DFT results

## tetragonal Hf-Au compound HfAu (P4/nmm, no. 129)
PET-OMat-S (machine-learned potential) results
remark: without LO-TO splitting
top zone-centre optical mode: 156 cm-1

## rhombohedral scandium nitride (Sc4N3) (R-3m, no. 166)
r2SCAN results
rigidity modulus: 88.3 GPa
Young's modulus E: 220 GPa
Poisson's ratio (μ): 0.24
mass per unit volume: 3.94 g cm⁻³
bulk modulus B: 142 GPa
universal anisotropy factor AU: 1.1

## scheelite-type potassium periodate
r2SCAN results
magnetic moment per atom: 0.0 μB per atom

## ZrPdSi (P-62m), (10-10) surface, 17.1 Å film
PBEsol results
E_vac − EF: 3.3 eV